Calculated properties

AgCu$_{3}$Cs$_{4}$Po$_{4}$ [I-42m, no. 121] | r2SCAN+D3(BJ)-ATM (remark: doubtful) | directional harmonic mean hole mass ⟨1/m$_{h}$*⟩⁻¹ 0.472 m0